Calculated properties

KMoSbO5 (space group P21/c) by r²SCAN => frequency of the highest phonon mode 962 cm⁻¹, highest zone-center longitudinal optical phonon frequency 962 cm⁻¹, arithmetic mean of the phonon frequencies 330 cm⁻¹, Debye characteristic temperature from the first moment of the phonon spectrum 633 K, widest phononic band gap 80 cm⁻¹, E_ZPE 61.4 meV per atom
Ag3Rb4O2 (space group P321, no. 150), wavelength: 633, thickness: 10 by r2SCAN+rVV10, from the optical spectrum => ωp,intra 3.18 eV
CuAuTe2 (space group P3m1) by revTPSS => DOS near EF (about ±0.2 eV) 0.652 states/eV per atom, Fermi velocity averaged over the Fermi surface 5.737 10⁵ m/s
MoHgF6 (space group R-3m, no. 166) by GGA-PBEsol => min. optical phonon freq. at Γ (imag. as negative) 15.35 cm⁻¹
CuSrO2 (space group Cmcm, no. 63), strained +2.4% in shear between [010] and [001] by HSE => DOS near EF (about ±0.2 eV) 0.129 states/eV per atom, elastic strain energy 2.034 meV per atom, shear stress 1.895 GPa
RhMgCa (space group Imma, no. 74) by r²SCAN => Mg NQCC (absolute value) 12.4 MHz, Mg NQR frequency ν_NQR (highest line) 3.41 MHz, Rh-site Vzz -11.2 ×10²¹ V/m², asymmetry parameter of the electric field gradient at Rh 0.74
Sc6Sb5Se (space group C2/m, no. 12) by r²SCAN => elastic tensor component C44 56.7 GPa, elastic tensor component C55 56.6 GPa, elastic tensor component C66 44.8 GPa, elastic tensor component C15 -16.6 GPa, elastic tensor component C25 17.3 GPa, elastic tensor component C35 0.5 GPa
Mn2Zr (space group R-3m, no. 166) by r²SCAN => zirconium 4d density of states at the Fermi energy per eV per zirconium atom 0.81, manganese 3d density of states at the Fermi energy per eV per manganese atom 0.55
TlCdPr (space group P63/mmc, no. 194) by r²SCAN => distance between the nearest cadmium and thallium atoms 2.87 Å, distance between the nearest praseodymium and cadmium atoms 3.45 Å
ordered SrPt2Sn0.5Si1.5 (space group P-4m2, no. 115) by r²SCAN => Sr-site Vzz 3.04 ×10²¹ V/m², asymmetry parameter of the electric field gradient at Sr 0.05, Sr NQCC (absolute value) 22.5 MHz, Sr NQR frequency ν_NQR (highest line) 3.74 MHz, Sn-site Vzz -15.9 ×10²¹ V/m², asymmetry parameter of the electric field gradient at Sn 0.00
RhRu2 (space group P63/mmc, no. 194) by r²SCAN => basal-plane ρe-ph at room temperature 8.654 micro-ohm cm, phonon-induced electrical resistivity in the c direction at room temperature 9.418 micro-ohm cm, λ 0.463, electron mean free path (EMFP) at room temperature 6.448 nm
Cd3AsI2Br (space group Pm, no. 6) by r2SCAN+rVV10 => distance to the convex hull 33 meV per atom, E_coh per atom 2.19 eV per atom, mass density 4.95 g/cm^3, formation enthalpy with spin-orbit coupling -0.548 eV per atom
F-43m TiCoSb(110) on F-43m BeS(110) by r2SCAN+rVV10 => ideal work of separation (W_sep) 0.967 J m-2, closest atomic contact across the interface 2.30 Å, interfacial dipole -0.605 eV
NbTaCaO6 (space group P-31c, no. 163) by r²SCAN => ab-plane effective electron mass 4.7 m_e, electron mass parallel to the c-axis 8.6 m_e
Li2OHI (space group Pnma, no. 62), F at the O position (FO) by r2SCAN with HSE06 band edges => ZPL energy for electron capture by the 0 charge state 2.80 eV, dFC (electron capture, initial charge state 0) 1.71 eV, average vibrational quantum for electron capture by a centre of charge 0 47 meV, classical NMP barrier (e⁻ capture, initial charge state 0) 0.17 eV, peak photon energy emitted if electron capture by the 0 charge state is radiative 1.09 eV, photoluminescence linewidth at room temperature for recombination of a conduction-band electron with the defect in charge state 0 0.79 eV
Li4AgGaAl2 (space group P-4m2) by r²SCAN => volume-specific absorption cross-section σ_abs/V of a small sphere in H₂O (400–700 nm) 16 μm²/μm³, volume-specific absorption cross-section σ_abs/V of a small sphere in H₂O (700–1350 nm) 8.0 μm²/μm³
C11H18O3S2 (space group C2, no. 5) by r2SCAN+rVV10 => elastic tensor component C46 -1.9 GPa
Sr3GeSe4 (space group Pmm2, no. 25) by r2SCAN and r2SCAN+rVV10 => highest polar LO phonon frequency 209 cm⁻¹
Pb2Pd (space group I4/mcm, no. 140) by GGA-PBEsol => K0 80 GPa
TiPb3O5 (space group P21, no. 4) by r²SCAN => electronic part of the relative permittivity (εel) 5.03, ionic contribution to the dielectric constant 13.8, real part of the refractive index 2.24, n_max − n_min 0.091, normal-incidence reflectance below the band gap 0.147, electronic contribution to the polarizability 22.2 Å³ per formula unit
SnZr2Ba4TeO12 (space group R3, no. 146) by HSE => calculated bandgap 3.29 eV
Fd-3m Ge(110) on P-4m2 AlGaAs2(100) [zincblende (110)] by r2SCAN+rVV10 with dielectric-dependent hybrid r2SCAN band edges (remark: not checked against measurements) => valence band step from the substrate to the film 1.02 eV, conduction band step from the substrate to the film -0.22 eV
Zn2MgO3 (space group I-4m2, no. 119), -1% isotropic strain within the (110) plane by GGA-PBEsol => atomic volume 11.8 Å3/atom
θ-Al2O3 (space group C2/m), vacancy of O next to interstitial H by r²SCAN (remark: the atom fills the vacancy) => metastable charge-state transition level (+/0) referenced to the VBM 4.69 eV